compound	symmetry	case	functional	remark	result
a-In0.68Sn0.23Si0.09Ox	-	-	r2SCAN+rVV10	a learned potential made the glass	average Born effective charge of In 3.29 e; average Born effective charge of O -2.09 e; average Born effective charge of Si 3.31 e; average Born effective charge of Sn 4.01 e
Ga3Al3P5As	P2	Zn substituting for Al (next to 1 As and 3 P), 1 in 6	PET-OMAD-S+D3(BJ) (machine-learned potential)	-	substitution energy 1.17 eV